formula & symmetry & theory & resistivity temperature coefficient α at room temperature [% per K] & electrical resistivity at 77 K [μΩ cm] & electrical resistivity ρ at room temperature of a 8 nm wire oriented along the most favourable of the three axes [μΩ cm] & current-weighted carrier mean free path ℓ (300 K) [nm] & Drude scattering time τ at room temperature [fs] & electronic thermal conductivity from the Wiedemann–Franz law at room temperature [W/m·K] \\
\hline
L12 MgAg3 & Pm-3m & DFT (r2SCAN) & 0.35 & 0.58 & 14 & 29 & 20 & 240 \\
Mg2Rh & I4/mmm & DFT (r2SCAN) & 0.37 & 0.94 & 17 & 23 & 26 & 120 \\